Calculated properties

PbCd2SiSb4 (space group #121) by r²SCAN => unit cell volume (Z = 2) 535.0 Å³
Al4InNAs4 (space group #44) by r2SCAN+SOC => unit cell volume (20 atoms) 410.5 Å³
TiH2 (space group P-62m) by r²SCAN => unit cell volume 62.10 Å³, number of formula units Z 3
Ag2CdGeS2Se2 (space group Fmm2) by r2SCANh => unit cell volume 786.7 Å³, number of formula units Z 4, volume per atom 24.59 Å³
ZnCdMg2S4 (space group #115) by DFT-LDA => unit cell volume 175.2 Å³, number of formula units Z 1, volume per atom 21.90 Å³
Y2CS (space group R-3m) by HISS => unit cell volume (hexagonal axes) 226.5 Å³, number of atoms in the cell 12
Bi4Mn4CaBa (space group #6) by SevenNet-l3i5 (machine-learned potential) (remark: not the ground state; doubtful: it relaxed to a cell whose proportions differ from the given one's by over 8%) => unit cell volume 275.2 Å³, number of formula units Z 1
SnNiAg (space group #216) by PET-OMat-S (machine-learned potential) => unit cell volume (Z = 4) 224.9 Å³
PtPd2Cd (space group P4/mmm) by WC => unit cell volume (4 atoms) 62.72 Å³, volume per atom 15.68 Å³
Ir2B (space group #58) by HSE => unit cell volume 73.09 Å³, number of atoms in the cell 6
CuFeSb (space group #129) by r²SCAN => unit cell volume (6 atoms) 95.70 Å³
BaCu2As2 (space group P-3m1) by r²SCAN => unit cell volume (Z = 1) 110.6 Å³, volume per atom 22.12 Å³
AlCsH4 (space group #216) by r²SCAN => unit cell volume (24 atoms) 511.4 Å³, volume per atom 21.31 Å³
AlCsAsH (space group #156) by DFT-LDA => unit cell volume 93.10 Å³, number of atoms in the cell 4
Al4TaTi (space group #22) by GGA-PBE => unit cell volume (Z = 4) 402.0 Å³
V2O5 (space group #40) by r²SCAN => unit cell volume 363.4 Å³, number of atoms in the cell 28
GaIn3As3Sb (space group #38) by GGA-PBEsol => unit cell volume 452.6 Å³, number of formula units Z 2
ordered Mg0.5Zn0.5TiO3 (space group #146) by HSE => unit cell volume (hexagonal axes) 307.5 Å³, number of atoms in the cell 30
RuTiCN (space group #119) by PET-MAD-S 1.6 (machine-learned potential) => unit cell volume (Z = 4) 156.7 Å³
AlGaB2N4 (space group #156) by PBE+D3(BJ) => unit cell volume 81.35 Å³, number of formula units Z 1
GaAlP2 (space group P3m1) by GFN1-xTB (tight binding) => unit cell volume 87.69 Å³, number of formula units Z 1, volume per atom 21.92 Å³
Al3Cu4AgPt2 (space group #8) by MACE-MPA-0 (machine-learned potential) => unit cell volume 301.8 Å³, number of formula units Z 2
Al2In3As5 (space group #160) by SevenNet-l3i5+D3(BJ) (machine-learned potential) => unit cell volume (hexagonal axes) 787.9 Å³, number of formula units Z 3
TaNbSSe3 (space group P3m1) by PBE+D3(BJ) => unit cell volume (6 atoms) 124.5 Å³, volume per atom 20.75 Å³
ZrAg2Sn (space group Fm-3m) by HISS => unit cell volume (16 atoms) 313.7 Å³, volume per atom 19.60 Å³
MgGeAs2 (space group #156) by r2SCAN+rVV10 => unit cell volume (Z = 1) 93.76 Å³
La2MgSnN (space group P4/mmm) by r²SCAN => unit cell volume (Z = 1) 119.2 Å³
K2ZnTiO4 (space group I-4) by r2SCANh => unit cell volume 253.3 Å³, number of atoms in the cell 16, volume per atom 15.83 Å³
Sn5Ni3Cs (space group #191) by GGA-PBE => unit cell volume 243.3 Å³, number of formula units Z 1, volume per atom 27.03 Å³
Hg2CdTe3 (space group #36) by GGA-PBEsol => unit cell volume 825.9 Å³, number of atoms in the cell 24
SrAlGeH (space group P3m1) by MS2 => unit cell volume 77.50 Å³, number of formula units Z 1
Sn2Ge7Si (space group Cm) by HSE => unit cell volume 495.8 Å³, number of atoms in the cell 20